MgIrIn (Pmmm) | r2SCAN | nearest neighbours (Mg–Ir): 2.71 Å | nearest neighbours (Ir–In): 2.72 Å